First-principles data

According to r²SCAN+rVV10, Ba$_{2}$SrPbSe$_{4}$ (P2/m, No. 10) has a hull distance of 18 meV per atom, an atomization energy per atom of 4.48 eV atom⁻¹, a theoretical density of 5.60 g/cm^3 and a ΔE$_{f}$ with SOC of -1.916 eV atom⁻¹.
At the r²SCAN+rVV10 level, CsPbHgBr$_{3}$ (C2/m, No. 12) shows an average Cs Bader charge of 0.84 e, an average Pb Bader charge of 1.18 e, an average Hg Bader charge of -0.03 e and an average Br Bader charge of -0.66 e.
According to DFT-r2SCAN, RuV$_{3}$S$_{6}$ (P6$_{3}$22, No. 182) (remark: metallic, and in good metals electrons carry most of the heat) has a B/G of 1.04, a longitudinal wave velocity of 6.26 km/s, a transverse sound velocity of 4.06 km/s, an average speed of sound of 4.46 km/s, a Debye temp. of 528 K and a glass limit of κ$_{lat}$ of 1.3 W/m·K.
At the DFT-r2SCAN level, CdAl$_{4}$O$_{7}$ (C2/c, No. 15) (calculated at 600 K) shows a 100 × F$_{cubic}$/F$_{harmonic}$ at classical thermal displacements of 20, a Γ$_{4ph}$ as a percentage of Γ$_{total}$ for heat-carrying phonons of 10 and a coherences' conductivity κ$_{C}$ as a percentage of total lattice thermal conductivity of 20.
At the DFT-r2SCAN level, Cu4Au3Al (P4/mmm) shows a R at λ = 450 nm of 61 %, a R at λ = 550 nm of 72 %, a R at λ = 633 nm of 78 % and a R at λ = 650 nm of 79 %.
At the r²SCAN+rVV10 level, WS$_{8}$Cl$_{6}$ (P$\bar{1}$, No. 2) shows a 45 component of the elastic stiffness tensor in Voigt notation of -0.3 GPa, a 46 component of the elastic stiffness tensor in Voigt notation of 0.1 GPa and a 56 component of the elastic stiffness tensor in Voigt notation of -0.2 GPa.
According to DFT-PBEsol, Ni$_{3}$Pb (Pm$\bar{3}$m, No. 221) has a lowest ω$_{opt}$(Γ) (< 0 if imaginary) of 113.0 cm⁻¹.
According to r²SCAN + spin-orbit coupling, electrons in AgCu(BF$_{4}$)$_{2}$ (P$\bar{3}$m1, No. 164) (remark: The undoped crystal's own electrons and holes change the coefficient by 10 μV/K or more up to 10¹⁸ per cm³ at 900 K, and the second set's often at heavier doping and lower temperature too. Those values hang on the gap, and on giving electrons and holes the same relaxation time. r2SCAN usually makes a gap too narrow. HSE06 gives these bands a gap of 3.28 eV) has a thermopower at 600 K for a doping level of 1e+18 cm⁻³ of -535 μV K⁻¹, a thermopower at 600 K for a doping level of 1e+19 cm⁻³ of -338 μV K⁻¹, a thermopower at 600 K for a doping level of 1e+20 cm⁻³ of -156 μV K⁻¹ and a thermopower at 600 K for a doping level of 1e+21 cm⁻³ of -42 μV K⁻¹.
According to DFT-r2SCAN, Ca$_{2}$AuSn$_{2}$ (C2/m, No. 12) has a modulus of elasticity in shear of 31.5 GPa, a Young's modulus of 79.3 GPa, a Poisson ratio (ν) of 0.26, a theoretical density of 6.45 g/cm^3, a K of 54.4 GPa and a universal elastic anisotropy index of 0.17.
According to r²SCAN+rVV10, Sr4Pd (I4/mmm) (remark: metallic, and in good metals electrons carry most of the heat) has a B/G of 1.53, a longitudinal wave velocity of 3.04 km/s, a transverse sound velocity of 1.80 km/s, an average speed of sound of 1.99 km/s, a Debye temp. of 166 K and a glass limit of κ$_{lat}$ of 0.29 W/m·K.
According to r²SCAN+rVV10, a TiW(100) [bcc (100)]/PtS(101) stack has a smallest cross-interface atomic separation of 2.36 Å and an interfacial dipole shift of -1.51 eV.
At the DFT-r2SCAN level, ordered Sr$_{0.5}$Ca$_{0.5}$GaN (P4mm, No. 99) (calculated at 600 K) (remark: metallic, and in good metals electrons carry most of the heat; the lattice part leaves out scattering by electrons, so may be too high) shows a lattice thermal conductivity κ$_{L}$ in the a direction of 1.4 W/m·K, a κ$_{lat}$ (b axis) of 1.4 W/m·K and a lattice thermal conductivity along the c axis of 0.84 W/m·K.
According to DFT-r2SCAN, La$_{3}$BiO$_{4}$Cl$_{4}$ (Amm2, No. 38) has a 6p-projected electron count per Bi site in the occupied bands of 1.3, a band center ε_6p − E$_{VBM}$ of occupied Bi states of -2.89 eV, a 2p-projected electron count per O site in the occupied bands of 4.8, a band center ε_2p − E$_{VBM}$ of occupied O states of -1.47 eV, a 3p-projected electron count per Cl site in the occupied bands of 5.5 and a band center ε_3p − E$_{VBM}$ of occupied Cl states of -1.80 eV.
According to DFT-HSE06, LiAgAlInS$_{4}$ (I$\bar{4}$, No. 82) has a V/N of 22 Å³ per atom.
According to r²SCAN shifted to the HSE06 gap, CaScPu$_{2}$O$_{8}$ (Pmmn, No. 59) has a computed onset–gap separation (E$_{onset}$ − E$_{gap}$) of 0.05 eV, a direct absorption edge (α = 10 μm⁻¹) of 2.78 eV, a 589 nm absorption coefficient due to k-conserving transitions of 0.00 per μm and an ideal solar cell efficiency η (thickness L = 0.5 μm, direct absorption) of 8.9 %.
At the DFT-PBEsol level, ordered ZrTa$_{0.5}$Nb$_{0.5}$Ge (Immm, No. 71) (+3% equibiaxial strain in (001), other strain components zero) shows a lowest ω$_{opt}$(Γ) (< 0 if imaginary) of 105.8 cm⁻¹.
At the r²SCAN+rVV10 level, LaCuTe2 (P2/m) shows a hull distance of 102 meV per atom, an atomization energy per atom of 4.47 eV atom⁻¹, a theoretical density of 6.29 g/cm^3 and a ΔE$_{f}$ with SOC of -1.123 eV atom⁻¹.
According to SevenNet-l3i5 (machine-learned potential), Th4N2Bi2SO (C222) (+1% biaxial strain in the (100) plane) has an energy difference ΔE with respect to the unstrained lattice of 2.096 meV per atom and a mean in-plane stress σ$_{∥}$ (positive = tensile) of 1.437 GPa.
At the DFT-r2SCAN level, YCoAl$_{5}$ (P4/mmm, No. 123) (uniaxial [100] strain of +3%, laterally clamped) shows a lowest ω$_{opt}$(Γ) (< 0 if imaginary) of 150.2 cm⁻¹.
According to DFT-r2SCAN, Li$_{2}$CdTiO$_{4}$ (I$\bar{4}$2m, No. 121) has a computed minimum vertical gap between the valence and conduction bands of 4.23 eV.
According to HISS, a (100)-oriented surface of ordered Sc$_{0.2}$In$_{0.6}$Ga$_{0.2}$N (Imm2, No. 44) (slab thickness = 5.2 Å) (remark: doubtful: the cells may differ in a second way, such as a distortion that only some of them made, so their differences needn't come from the stated change) has a computed smallest direct gap of 1.256 eV.
According to DFT-r2SCAN, Pd$_{5}$AlGe (P4/mmm, No. 123) has an aluminum electric field gradient (V$_{zz}$) of -0.50 ×10²¹ V/m², an Al quadrupolar asymmetry parameter η$_{Q}$ of 0.00, a magnitude of C$_{Q}$(Al) of 1.78 MHz, a highest ν$_{NQR}$(Al) of 0.533 MHz, a germanium electric field gradient (V$_{zz}$) of -1.10 ×10²¹ V/m² and a Ge quadrupolar asymmetry parameter η$_{Q}$ of 0.00.
According to DFT-PBEsol, CdScAu (P$\bar{6}$2m, No. 189) has a lowest ω$_{opt}$(Γ) (< 0 if imaginary) of 65.08 cm⁻¹.
At the DFT-r2SCAN level, a (10$\bar{1}$0)-oriented surface of TbPdIn (P$\bar{6}$2m, No. 189) (outermost layer In, subsurface Pd and, on the other side, outermost layer TbPdIn, subsurface In) shows a γ$_{avg}$ of 1.31 J m-2 and a tensile surface stress averaged over both faces and all in-plane directions of 1.1 N/m.